According to DFT (PBEsol), Al₂PSb [R3m] has a cell volume V (hexagonal axes) of 295.5 Å³ and a number of formula units Z of 3.
At the r2SCAN meta-GGA level, AlFe₂Os [Pmmm] shows a unit cell volume of 51.60 Å³ and a number of atoms in the cell of 4.
At the MS2 level, CaC2-type lutetium dicarbide [I4/mmm] shows a unit cell volume (6 atoms) of 75.66 Å³.
According to HSE06+D3, RuW7S16 [Cm] has a unit cell volume (Z = 2) of 805.0 Å³.
At the vdW-DF-cx level, AlIn₃P₄ [Cm] shows a cell volume V of 395.7 Å³, a number of atoms in the cell of 16 and a volume per atom of 24.73 Å³.
At the r²SCAN+rVV10 level, B₄BeC₄Mg [Cm] shows a unit cell volume of 171.8 Å³ and a number of formula units Z of 2.
At the PET-MAD-S 1.6 (machine-learned potential) level, Si₂TiZr [Amm2] shows a unit cell volume of 130.7 Å³ and a number of formula units Z of 2.
According to DFT (PBEsol), O₅PW [Pnma] has a volume of the conventional unit cell of 397.0 Å³ and a number of formula units Z of 4.
At the r2SCAN meta-GGA level, Mn₂S₄Si olivine shows a volume of the unit cell (Z = 4) of 551.3 Å³.
According to r²SCAN+U+rVV10, copper oxyselenite [Cc] has a unit cell volume (28 atoms) of 340.2 Å³.
At the r2SCAN meta-GGA level, Ca₃Pd₂PrZn₂ [P4/mmm] shows a unit cell volume (Z = 1) of 185.4 Å³ and a volume per atom of 23.17 Å³.
At the DFT (PBEsol) level, Fe₇Pt [Im-3m] shows a volume of the unit cell (Z = 2) of 190.5 Å³ and a volume per atom of 11.91 Å³.
At the BEEF-vdW level, Al₇CsGe₂Si₉Th₆ [P-6m2] shows a unit cell volume (Z = 1) of 563.0 Å³.
According to r2SCAN meta-GGA, Ir₃La₁₀Os₇Si₁₀ [P2₁] has a unit cell volume of 1297 Å³, a number of atoms in the cell of 60 and a volume per atom of 21.62 Å³.
According to DFT-LDA, BrCa₄ISTe [P2/m] has a volume of the unit cell (8 atoms) of 218.2 Å³.
At the r²SCAN+rVV10 level, titanium phosphide [Fm-3m] shows a conventional cell volume of 122.9 Å³ and a number of formula units Z of 4.